Computed values

rMS-RPBEl predicts that Nb2IrCo5 (Amm2) has a unit cell volume (Z = 2) of 196.4 Å³.

r²SCAN predicts that Rb4LaNp3O12 (Im-3m) has a unit cell volume of 663.2 Å³ and a number of formula units Z of 2.

r²SCAN0 predicts that farringtonite Mg3O8P2 (P21/c, monoclinic) has a unit cell volume (26 atoms) of 311.5 Å³.

r²SCAN gives BaCd2N4SrZn2 (Amm2, orthorhombic) a unit cell volume of 356.3 Å³ and a number of formula units Z of 2.

rSCAN gives CV2 (P-31m, trigonal) a unit cell volume of 97.04 Å³ and a number of atoms in the cell of 9.

r²SCAN+rVV10 predicts that STe2Y2 (C2/m, monoclinic) has a unit cell volume (20 atoms) of 635.4 Å³.

r²SCAN gives Be4LiP3 (Cm, monoclinic) a unit cell volume (Z = 2) of 216.6 Å³ and a volume per atom of 13.54 Å³.

HISS predicts that Al6CoIr2Ti3 (Cmmm, orthorhombic) has a unit cell volume (24 atoms) of 344.1 Å³.

r²SCAN predicts that LuOF (F-43m) has a unit cell volume of 147.5 Å³, a number of formula units Z of 4 and a volume per atom of 12.29 Å³.

r²SCAN gives Ba5Pd3 (C2/m, monoclinic) a unit cell volume (32 atoms) of 1179 Å³ and a volume per atom of 36.84 Å³.

SCAN predicts that B2 RuTi has a unit cell volume (2 atoms) of 28.33 Å³.

r²SCAN+rVV10 predicts that K2Mg2Te3 (I-4m2, tetragonal) has a unit cell volume (14 atoms) of 481.5 Å³.

r²SCAN gives D019 GaMn3 a unit cell volume of 116.2 Å³, a number of formula units Z of 2 and a volume per atom of 14.52 Å³.

PET-OMAD-S (machine-learned potential) predicts that In3Pt2 (P-3m1, trigonal) has a unit cell volume (5 atoms) of 99.17 Å³.

r²SCAN+rVV10 gives AgLa2RbTe4 (Cmcm, orthorhombic) a unit cell volume of 1154 Å³ and a number of formula units Z of 4.

r²SCAN gives Ga2Sn2Ti (Immm, orthorhombic) a unit cell volume of 218.2 Å³ and a number of atoms in the cell of 10.

r²SCAN+U+rVV10 gives Li4Ni3O16Ti5 (Cm, monoclinic) a unit cell volume of 551.6 Å³, a number of atoms in the cell of 56 and a volume per atom of 9.850 Å³.

DFT-LDA gives thortveitite-type In2O7Si2 a unit cell volume of 258.1 Å³ and a number of formula units Z of 2.

r²SCAN gives Ca3H10Rb4 (I4/mmm, tetragonal) a unit cell volume of 665.4 Å³ and a number of atoms in the cell of 34.

AM05+U predicts that infinite-layer nickelate GdNiO2 has a unit cell volume of 46.32 Å³ and a number of formula units Z of 1.

r²SCAN predicts that Zr8C2SO (C2/m) has a unit cell volume (24 atoms) of 426.0 Å³.

r²SCAN+D3(BJ) predicts that Te2Zr (R-3m, rhombohedral) has a unit cell volume (hexagonal axes) of 287.7 Å³ and a number of formula units Z of 3.

BEEF-vdW predicts that HfNbCoSi2 (C2/m) has a unit cell volume of 298.3 Å³ and a number of formula units Z of 4.

r²SCAN gives B4HfTi2 (Immm, orthorhombic) a unit cell volume of 144.4 Å³, a number of formula units Z of 2 and a volume per atom of 10.32 Å³.